Formula, Symmetry, Method, Valence-band spin splitting [meV], Spin-splitting parameter α of the valence band [eV Å], Spin-splitting energy ΔE (CB) [meV], SOC-induced spin-splitting parameter α (conduction band) [eV Å]
Br6Fr2KLa, Fm-3m, r2SCAN with spin–orbit coupling, 0.00, 0.00, 0.00, 0.00